Computed values

Compound & Space group & Functional & Result \\
\hline
In3Sb2Te & Immm, no. 71 & r2SCAN+rVV10, with independent particles & k (film, λ = 193 nm) 2.03; real part of the film's complex refractive index at 193 nm 1.06 \\
Ir3Ge2Te & P21/c, no. 14 & r2SCAN, with independent particles & k (film, λ = 193 nm) 2.39; real part of the film's complex refractive index at 193 nm 2.34; absorber thickness for OD = 3 at λ = 193 nm 43 nm \\